With HSE06 + spin-orbit coupling, we obtain for p-type transport in Al4 Ga2 O9 (P-3c1) a 900 K Seebeck coefficient when doped to 1e+18 carriers per cubic centimeter of 849 uV/K, a 900 K Seebeck coefficient when doped to 1e+19 carriers per cubic centimeter of 651 uV/K, a 900 K Seebeck coefficient when doped to 1e+20 carriers per cubic centimeter of 453 uV/K and a 900 K Seebeck coefficient when doped to 1e+21 carriers per cubic centimeter of 256 uV/K.

Calculations on Cu1 Er1 Ge1 (P63mc) with r²SCAN yield a nearest-neighbour bond length d(Cu–Ge) of 2.47 Å and a nearest-neighbour bond length d(Er–Cu) of 2.86 Å.

With r²SCAN, we obtain for Ca2 Cu3 Si5 (Ibam) an electric field gradient V_zz at Ca of 1.42 ×10²¹ V/m², an electric field gradient asymmetry η at the calcium nucleus of 0.38, a Ca quadrupolar coupling constant C_Q (absolute value) of 1.40 MHz and a max. NQR freq. (Ca) of 0.296 MHz.

With r²SCAN, we obtain for VCu2Ge (I4/mmm) a lattice parameter along the a axis of 3.585 Å, a length of lattice vector c of 8.047 Å, a density of 8.048 g/cc, a mean nearest-neighbour (NN) spacing of 2.535 Å, a shortest Ge nearest-neighbour distance of 2.535 Å and a first-shell Ge bond distance (max.) of 2.695 Å.

With r²SCAN, we obtain for Ga3 Pd4 Sn1 Y2 (P-4m2) a bulk modulus of 114 GPa.

Calculations on B1 Mo1 Nb1 (Cmcm) with r²SCAN yield a ħω_p of 4.52 eV, a root-mean-square Fermi velocity of 5.19 ×10⁵ m/s, an electrical resistivity times electron MFP of 13.5 ×10⁻¹⁶ Ω m², a ħω_p,min of 4.37 eV, an ω_p,max of 4.64 eV and a ρλ product along the best axis of 13.1 ×10⁻¹⁶ Ω m².

Calculations on Co3 Mg1 Mn1 O8 (C2) (at a temperature of 300 K) with r²SCAN+U yield a lattice thermal conductivity of 24 W/(m·K), a lattice thermal conductivity κ_l in the absence of isotopic disorder of 24 W/(m·K), a lattice thermal conductivity κ_L for 100 nm grains of 15 W/(m·K), a phonon thermal diffusivity D_ph of 8.6 mm²/s, an isochoric heat capacity per unit volume of 2.78 MJ/(m³ K) and a heat-capacity-weighted mean anharmonic linewidth relative to frequency (%) of 0.78.

Calculations on the (10-1) facet of Mg1 N5 O2 P3 Sr1 (P21/c) (terminated by P over 2 N, O, SrMgN, P2O, 2 N, 2 N, P2O, SrMgN, O, 2 N, P, P, 2 N, O, SrMgN and P2O, from the bulk band edges) with HSE yield a surface ionization potential of 6.4 eV.

Calculations on Ga2(TeO3)3·3H2O (R3c) with r²SCAN yield a bulk modulus divided by modulus of rigidity of 1.79, a longitudinal acoustic velocity of 4.32 km s⁻¹, a v_t of 2.44 km s⁻¹, an average elastic wave velocity v_m of 2.72 km s⁻¹, a Θ_D of 362 K and a κ_ph,min of 1.0 W/(m·K).

Calculations on Au1 Pd6 Te1 (Fm-3m) with r²SCAN yield an electronic density of states N(E_F) with SO coupling of 0.85 per eV per atom.

Calculations on F5 Mn6 O7 (Cm) with r²SCAN+U yield an elastic constant C44 of 59.5 GPa, an elastic constant C55 of 76.0 GPa, an elastic constant C66 of 46.4 GPa, an elastic constant C15 of 38.7 GPa, an elastic constant C25 of 48.5 GPa and an elastic constant C35 of 59.3 GPa.

With HSE, we obtain for the Si_B defect in B2 O6 Ti1 Zn1 (P21/c) (remark: further charges may be stable) a (0/+) level relative to the valence band maximum of 3.37 eV and a donor ionization energy (0/+) of 1.01 eV.

With r²SCAN, we obtain for Ba1 Ge1 O6 W1 (P-31c) an O quadrupolar coupling constant C_Q (absolute value) of 2.66 MHz and a max. NQR freq. (O) of 0.780 MHz.

Calculations on C3 Nb1 Ru2 W3 (P3m1) with r²SCAN yield a density of 12.99 g/cc, a mean nearest-neighbour (NN) spacing of 2.096 Å, a lattice parameter along the a axis of 3.094 Å, a length of lattice vector c of 13.60 Å and an average distance from the Ru site to its 3 nearest neighbors of 2.044 Å.

Calculations on C11H12OS2 (P-1) with r²SCAN+rVV10 yield a 3p-projected electron count per S site in the occupied bands of 4.1 and a sulfur 3p band centre (filled states only, valence band top at zero) of -2.19 eV.

With HSE, we obtain for B1 Li1 O3 Sr1 (P21/c) a computed band gap of 6.2 eV. In experiments on B1 Li1 O3 Sr1 (P21/c), the optical gap is 5.81 eV (powder, sol-gel phosphor host, Gd-doped samples studied, diffuse reflectance).